Computed values

Q: What does r²SCAN with spin–orbit coupling give for BaSr4S5 in Immm?
A: The valence-band spin-orbit splitting ΔSO is 0.12 eV, the valence-band spin splitting is 0.00 meV, the valence-band spin-splitting strength αv is 0.00 eV Å, the conduction-electron spin splitting is 0.00 meV and the CB spin-splitting coefficient α is 0.00 eV Å.